Computed values

| crystal | symmetry | theory | remark | result |
|---|---|---|---|---|
| Ag2HgS4Sn | I-42m | r²SCAN + spin-orbit coupling | The undoped crystal's own electrons and holes change the coefficient by 10 μV/K or more up to 10¹⁹ per cm³ at 600 K and up to 10²⁰ at 900 K, and the second set's often at heavier doping and lower temperature too. Those values, of which some even have their sign reversed, hang on the gap, and on giving electrons and holes the same relaxation time. r2SCAN usually makes a gap too narrow. HSE06 gives these bands a gap of 0.96 eV | undoped Seebeck coefficient (300 K) -381 μV/K; undoped Seebeck coefficient (600 K) -182 μV/K; undoped Seebeck coefficient (900 K) -122 μV/K |
| Mo2S6W | P3m1 | r²SCAN + spin-orbit coupling | The undoped crystal's own electrons and holes change the coefficient by 10 μV/K or more up to 10¹⁸ per cm³ at 900 K, and the second set's often at heavier doping and lower temperature too. Those values hang on the gap, and on giving electrons and holes the same relaxation time. r2SCAN usually makes a gap too narrow. HSE06 gives these bands a gap of 1.45 eV | undoped Seebeck coefficient (a, 600 K) -200 μV/K; undoped Seebeck coefficient (a, 900 K) -99 μV/K |